[DD-r²SCANH with spin-orbit coupling] trigonal CaBi₂O₆ [P3̄1m]: difference between the lowest direct and fundamental band gaps (E_dir − Eg) in DD-r2SCANH = 0.19 eV
[DD-r²SCANH] P4O7S [P-1]: difference between the lowest direct and fundamental band gaps (E_dir − Eg) in DD-r2SCANH = 0.17 eV